| compound | space group | method | result |
|---|---|---|---|
| rhombohedral InTe8Zr4 | R-3m | DFT-r2SCAN | magnetic moment 0.00 μB per formula unit |
| tetragonal AuBiCa | P4/nmm | r2SCAN+rVV10 | total magnetic moment 0.00 μB/formula unit |